{"formula": "As6O13", "sg": "#11", "xc": "r2SCAN meta-GGA", "volume of the unit cell [Å³]": 431.7, "number of formula units Z": 2}
{"formula": "Er5NiPb3", "sg": "P63/mcm", "xc": "DFT (PBE)", "conventional cell volume (Z = 2) [Å³]": 475.0, "volume per atom [Å³]": 26.39}
{"formula": "La2Si2O7", "sg": "#227", "xc": "DFT (PBE)", "unit cell volume (Z = 8) [Å³]": 1021}
{"formula": "V3W2Si3", "sg": "#193", "xc": "r2SCAN meta-GGA", "conventional cell volume (16 atoms) [Å³]": 230.2}
{"formula": "AlBO3", "sg": "#9", "xc": "r2SCAN meta-GGA", "volume of the unit cell (40 atoms) [Å³]": 311.6}
{"formula": "Ti2MnRh2AuAlGa", "sg": "#24", "xc": "PET-OMat-S (machine-learned potential)", "volume of the conventional unit cell [Å³]": 462.6, "number of formula units Z": 4, "volume per atom [Å³]": 14.46}
{"formula": "InScZnO4", "sg": "#160", "xc": "DFT (PBEsol)", "unit-cell volume (hexagonal axes) [Å³]": 264.7, "number of formula units Z": 3}
{"formula": "Mn2Fe2GaGe", "sg": "#156", "xc": "r2SCAN meta-GGA", "volume of the unit cell [Å³]": 77.70, "number of atoms in the cell": 6, "volume per atom [Å³]": 12.95}